We ran DFT-HSE06 on rhombohedral HfSeH₂ (#160) and found that its unit cell volume (hexagonal axes, 12 atoms) is 143.0 Å³ and its volume per atom is 11.92 Å³.
When orthorhombic intermetallic Ni₁₄RuCu (#38) is calculated with DFT-r2SCAN, the unit cell volume is 347.2 Å³ and the number of atoms in the cell is 32.
When hexagonal V₃GeN₂ (#194) is calculated with MACE-MPA-0 (machine-learned potential), the unit cell volume is 123.9 Å³ and the number of formula units Z is 2.
When LaZrNO2 (Pmma) is calculated with DFT-r2SCAN, the unit cell volume (10 atoms) is 144.4 Å³ and the volume per atom is 14.44 Å³.
When SnGe7Si4 (Cm) is calculated with DFT-PBE, the unit cell volume (Z = 2) is 565.5 Å³.
We ran optB88-vdW on rhombohedral TlSiP (#160) and found that its unit cell volume (hexagonal axes) is 462.8 Å³ and its number of atoms in the cell is 18.
We ran r²SCAN+rVV10 on triclinic C₉H₉N₃O₂S₂ (#2) and found that its unit cell volume (50 atoms) is 509.0 Å³ and its volume per atom is 10.18 Å³.
When B2NAs (P3m1) is calculated with DFT-PBE, the unit cell volume is 39.65 Å³ and the number of atoms in the cell is 4.